DFT results

Na2CrHf2S6 in C2/m, monoclinic by r²SCAN → spacing between the uppermost valence band and the next one of like spin 1.14 eV
ordered SrGe1.5Si0.5 in Fmmm, orthorhombic by r²SCAN → Drude plasma frequency 3.84 eV, RMS Fermi velocity 6.31 ×10⁵ m/s, ρ_0 × λ 22.5 ×10⁻¹⁶ Ω m², ω_p,min 2.66 eV, highest plasma frequency ω_p in any direction 4.70 eV, product of resistivity and electron mean free path along the most favourable axis 16.8 ×10⁻¹⁶ Ω m²